Simulation summary

r²SCAN+rVV10 run on amorphous Si59Ge24Al17 oxide (remark: a learned potential made the glass) finished: vibrational entropy at 300 K = 1.85 k_B per atom, zero-point energy = 96.3 meV/atom